DFT results

| Crystal | Space group | Method | Result |
|---|---|---|---|
| CsAcZnO3 | P21/m | r2SCAN + spin-orbit coupling | spin-orbit-induced spin splitting in the valence band 0.00 meV; valence-band spin-splitting coefficient α 0.00 eV Å; conduction-band spin splitting 0.00 meV; conduction-band spin-splitting coefficient α 0.00 eV Å |
| CdZnS2 | Pmn21 | r2SCAN + spin-orbit coupling | spin-orbit-induced spin splitting in the valence band 0.00 meV; conduction-band spin splitting 0.00 meV |
| AlNaK2P2 | Ibam | r2SCAN + spin-orbit coupling | spin-orbit-induced spin splitting in the valence band 0.00 meV; valence-band spin-splitting coefficient α 0.00 eV Å; conduction-band spin splitting 0.00 meV; conduction-band spin-splitting coefficient α 0.00 eV Å |
| InCaKCl6 | P-31c | r2SCAN + spin-orbit coupling | spin-orbit-induced spin splitting in the valence band 0.00 meV; valence-band spin-splitting coefficient α 0.00 eV Å; conduction-band spin splitting 0.00 meV; conduction-band spin-splitting coefficient α 0.00 eV Å |